DFT results

InFeNP in Pmm2 / PET-OMAD-S (machine-learned potential) / cell volume V (4 atoms): 60.43 Å³ / volume per atom: 15.11 Å³